First-principles data

formula; symmetry; case; method; remark; result
tetragonal LiMnVF6; P42nm; -; r²SCAN+U; -; "mean spins with what they induce (Mn) 5 μB; mean spins with what they induce (V) 2 μB"
monoclinic Fe2Pd4SeS3; Cm; -; r²SCAN+rVV10; -; density of states within about 0.2 eV of the Fermi level 0.493 states/eV per atom
ZnTi(BO3)2; P21/c; at 600 K; r²SCAN; -; "lattice thermal conductivity 2.1 W/(m K); isotopically pure lattice thermal conductivity 2.1 W/(m K); lattice thermal conductivity in 100 nm grains 2.0 W/(m K); lattice thermal diffusivity 0.56 mm²/s; isochoric heat capacity 3.75 MJ/(m³ K); heat capacity weighted anharmonic linewidth percent of frequency 6.4"
ZrCoGe; Pnma; (010) surface, 5.8 Å film; WC; -; work function 3.97 eV
tetragonal LaFeSiN; P4/nmm; -; r²SCAN; -; "elastic constant (C11) 188 GPa; elastic constant (C12) 116 GPa; elastic constant (C13) 87.5 GPa; elastic constant (C33) 287 GPa; elastic constant (C44) 76.3 GPa; elastic constant (C66) 84.5 GPa"
C6H9IS3; P-1; -; r²SCAN+rVV10; -; formation energy 0.04 eV per atom
orthorhombic Au3In2Sb; Immm; -; r²SCAN; -; volume 23.0 Å³ per atom
trigonal BaLaPd2As2; P-3m1; -; r²SCAN; -; formation energy -1.27 eV per atom
monoclinic CaThI6; C2/m; -; rVV10; -; mean electron effective mass 0.89 electron masses
orthorhombic Hf4PdN2; Cmcm; -; r²SCAN; -; calculated band gap with spin-orbit coupling 0.00 eV
orthorhombic Na3TlAs2; Ibam; -; r²SCAN+rVV10 shifted to the HSE06 gap; -; "refractive index at 589 nm (along a) 4.03; refractive index at 589 nm (along b) 4.36; refractive index at 589 nm (along c) 3.18"
(100) tetragonal Ag2CuSnSe4 surface; I-42m; film thickness 8.5 Å; GGA-PBEsol; -; density of states within about 0.2 eV of the Fermi level 0.479 states/eV per atom
orthorhombic RbNa2B6O10Br; Pnma; -; r²SCAN; -; "field gradient Vzz (Rb) -5.34 ×10²¹ V/m²; field gradient's asymmetry (Rb) 0.55; quadrupole coupling size (Rb) 17.2 MHz; highest NQR line (Rb) 9.03 MHz; field gradient Vzz (Br) 0.90 ×10²¹ V/m²; field gradient's asymmetry (Br) 0.51"
tetragonal ZnCN2; I-42d; magnesium-for-zinc substitution (MgZn); r²SCAN with HSE06 band edges; further charges may be stable; "transition level above valence band (+1/0) 0.22 eV; transition level below conduction band (+1/0) 4.68 eV"
cubic Cu3TaTe4; P-43m; -; r²SCAN; -; volume 26.5 Å³ per atom
tetragonal AgCd2AlO4; I-42m; vacancy on the silver sublattice (VAg), at the chemical potentials of the host's decomposition phases; r²SCAN with HSE06 band edges; further charges may be stable; "formation energy with Fermi level at valence band top (charge 0) 1.01 eV; formation energy with Fermi level at valence band top (charge -1) 1.95 eV"
tetragonal Na2LiOCl; P4/mmm; -; r²SCAN; -; formation energy -1.79 eV per atom
trigonal MgZn2As2; P-3m1; electrons; HSE06 with spin–orbit coupling; -; "Seebeck coefficient at 900 K (doping 1e+18 per cm³) -335 μV/K; Seebeck coefficient at 900 K (doping 1e+19 per cm³) -376 μV/K; Seebeck coefficient at 900 K (doping 1e+20 per cm³) -205 μV/K; Seebeck coefficient at 900 K (doping 1e+21 per cm³) -81 μV/K"
Y3Zr2Sb3; P63/mcm; -; r²SCAN+rVV10; -; bulk modulus 89 GPa
monoclinic NbNiAu; C2/m; -; r²SCAN; -; "nearest neighbours (Nb–Ni) 2.57 Å; nearest neighbours (Ni–Au) 2.71 Å"
monoclinic K3Gd(PO4)2; P21/m; -; r²SCAN; -; calculated least direct gap 4.53 eV
CuSe2(010) deposited on CaGa2As2(10-14); -; -; r²SCAN+rVV10; -; "shortest distance across 2.42 Å; interface dipole 1.27 eV"
orthorhombic Ru6ZnAl5; Immm; -; r²SCAN; -; resistivity times mean free path along worst axis 8.24 ×10⁻¹⁶ Ω m²
monoclinic AuBrF6; P21; -; r²SCAN and r²SCAN+rVV10; signs depend on the cell's orientation; "Pockels coefficient (r52) -0.14 pm/V; Pockels coefficient (r41) 0.00 pm/V"
tetragonal Ti2NbRh3; P4/mmm; -; SevenNet-l3i5 (machine-learned potential); -; bulk modulus 210 GPa
monoclinic Ti8Mo2Ir; C2/m; -; r²SCAN; -; "unscreened plasma energy of free electrons 2.99 eV; least unscreened plasma energy over polarisations 2.77 eV; lowest plasmon 10.69 eV; sunlight absorbed by an opaque piece 40 %; daylight through a 10 nm film 19 %; width of hyperbolic range 0.00 eV"
tetragonal Ag2GaBO4; I-4; vacancy on the oxygen sublattice (VO), at the chemical potentials of the host's decomposition phases; r²SCAN with HSE06 band edges; further charges may be stable; "formation energy with Fermi level at valence band top (charge +2) -0.16 eV; formation energy with Fermi level at valence band top (charge +1) 1.36 eV; formation energy with Fermi level at valence band top (charge 0) 2.46 eV"
delafossite YCuO2; R-3m; copper-on-yttrium antisite (CuY); r²SCAN with HSE06 band edges; further charges may be stable; "relaxation energy (electron capture at charge -1) 0.80 eV; mean phonon energy (electron capture at charge -1) 49 meV; lower bound on the Huang Rhys factor (electron capture at charge -1) 16.4"
Fe5O6; Cmc21; -; r²SCAN+U; -; volume 10.2 Å³ per atom
monoclinic W2Te3Se; Pm; calculated at 300 K; r²SCAN+rVV10; -; "frequency below which heat is carried in 100 nm grains (50%) 54 cm-1; frequency below which heat is carried in 100 nm grains (90%) 101 cm-1"
Sr5ZnIn4; P4/mmm; -; r²SCAN; metallic, and in good metals electrons carry most of the heat; "bulk over shear modulus 1.58; longitudinal sound speed 3.37 km/s; transverse sound speed 1.98 km/s; mean sound speed 2.19 km/s; Debye temperature 204 K; minimum lattice thermal conductivity 0.40 W/(m K)"
triclinic C12H11Br2HgN3O2; P-1; -; HSE; -; calculated band gap 2.73 eV